Q: What does r2SCAN give for Zn4Ca2Sr(101) (space group Immm) (Ca termination above Zn)?
A: The work function φ is 3.0 eV.

Task: estimate the r2SCAN result for the (100) surface of Eu2BiS4 (space group Pnma) (ending in S over Eu).
Answer: work function φ 4.5 eV

Q: What does r2SCAN give for Ta6CN2(0001) (space group P-31m) (3 Ta termination above C)?
A: The work function φ is 4.8 eV.

Q: What does r²SCAN+rVV10 give for BCTSe(011) (space group Ama2) (Se termination above 2 Cu)?
A: The work function φ is 5.1 eV.